r2SCAN+rVV10 run on AlSnN (P-3m1) finished: unit-cell volume = 99.72 Å³, number of atoms in the cell = 6, volume per atom = 16.62 Å³
AM05 run on LiBaBi (P-6m2) finished: unit-cell volume (Z = 1) = 98.86 Å³
r2SCAN+SOC run on NbNi (P4/mmm) finished: unit-cell volume (2 atoms) = 28.08 Å³
r²SCAN run on Nb3Ga2 (P4/mbm) finished: unit-cell volume (Z = 2) = 167.4 Å³
r2SCAN+rVV10 run on K3Ag2Te2Cl (R-3m) finished: unit-cell volume (hexagonal axes, Z = 3) = 741.6 Å³
r²SCAN run on Nb3Te4 (P63/m) finished: unit-cell volume (14 atoms) = 370.3 Å³, volume per atom = 26.45 Å³
r²SCAN run on ErAlO3 (erbium aluminate) (P63/mmc) finished: unit-cell volume = 114.6 Å³, number of atoms in the cell = 10, volume per atom = 11.46 Å³
MACE-MPA-0 (machine-learned potential) run on CsRbHg4As2 (Pmm2) finished: unit-cell volume = 283.1 Å³, number of atoms in the cell = 8, volume per atom = 35.39 Å³
r²SCAN run on ordered K0.4Na0.6Cl (I4/mmm) finished: unit-cell volume (20 atoms) = 521.8 Å³, volume per atom = 26.09 Å³
SevenNet-l3i5 (machine-learned potential) run on ZnCdW2O8 (P2) finished: unit-cell volume = 149.3 Å³, number of formula units Z = 1
r2SCAN+rVV10 run on NdBrF2 (R-3m) finished: unit-cell volume (hexagonal axes, Z = 6) = 456.0 Å³
PET-OMat-S (machine-learned potential) run on Ta2NbN3 (Imm2) finished: unit-cell volume (24 atoms) = 264.2 Å³